Simulation summary

According to rev-vdW-DF2, K2NaI2 in P4/nmm has a unit-cell volume (10 atoms) of 443.6 Å³ and a volume per atom of 44.36 Å³.
According to PBE+U, NaNi2F6 in P42nm has a unit cell volume (18 atoms) of 217.1 Å³ and a volume per atom of 12.06 Å³.
At the r²SCAN level, MnCo3 in #225 shows a cell volume V of 184.2 Å³ and a number of formula units Z of 4.
At the HSE06 level, LiZr2Sn3TaO13 in P21 shows a unit cell volume of 471.6 Å³ and a number of formula units Z of 2.
At the HSE06 level, Ga2AlAsTe3 in Cm shows a volume of the unit cell of 403.8 Å³, a number of formula units Z of 2 and a volume per atom of 28.84 Å³.
According to AM05, HfAu4Zn3 in #123 has a conventional cell volume (Z = 1) of 129.6 Å³ and a volume per atom of 16.20 Å³.
At the PET-OMAD-S (machine-learned potential) level, Cu2HgGeSeS2Te in #8 shows a unit cell volume (Z = 2) of 355.7 Å³ and a volume per atom of 22.23 Å³.
According to r2SCAN+rVV10, CsCuZn2Se3 in #40 has a volume of the unit cell of 679.3 Å³ and a number of formula units Z of 4.
According to PBEsol, BaReF6 in #148 has a unit cell volume (hexagonal axes) of 554.6 Å³ and a number of atoms in the cell of 24.
At the r²SCAN level, HfCu2P2 in #164 shows a volume of the conventional unit cell (Z = 1) of 75.75 Å³ and a volume per atom of 15.15 Å³.
According to MACE-MPA-0 (machine-learned potential), Zn2Ge3O8 in #12 has a volume of the unit cell of 283.2 Å³ and a number of formula units Z of 2.
According to HSE06, AZTS in #121 has a cell volume V (Z = 2) of 371.7 Å³.
At the SevenNet-0 (machine-learned potential) level, Cd5Cu in #65 shows a unit cell volume (Z = 2) of 241.4 Å³.
According to r²SCAN, GdAuBi in F-43m has a cell volume V of 334.7 Å³ and a number of atoms in the cell of 12.
At the PBEsol level, Ta2TiO6 in #136 (remark: doubtful) shows a unit cell volume (18 atoms) of 203.8 Å³.
At the r2SCAN+U+rVV10 level, Mn2IrBr8 in C2/m shows a volume of the conventional unit cell (Z = 2) of 601.9 Å³.